Simulation summary

crystal, symmetry, functional, remark, bulk modulus B [GPa], experiment
SrCo2As2, I4/mmm, r2SCAN, -, 75, -
gray arsenic, R-3m, r2SCAN, it relaxed far from the starting structure, 20, bulk modulus = 59 GPa
matlockite-type lead fluorobromide, -, "HSE06+D3, Reuss's bound, as under hydrostatic pressure", -, 49, -
Ba8Bi5As, I-4, r²SCAN+rVV10, -, 29, -
BaRuZn2Ge, P4/mmm, r2SCAN, -, 79, -
Tb4PdGa12, Im-3m, r2SCAN, -, 87, -
Ba4SbAs, P4/mmm, PET-OMat-S (machine-learned potential), -, 24, -
LaRu2PN, Cmcm, r2SCAN, -, 200, -